C2H8MnN10 (space group P21) by r²SCAN+rVV10 => largest local spin moment inside an integration sphere 4.08 μB, energy of the most stable non-altermagnetic spin configuration with respect to the most stable altermagnetic one -22 meV per magnetic atom
SnPdF6 (space group P-31c, trigonal) by DFT-r2SCAN => largest local spin moment inside an integration sphere 1.46 μB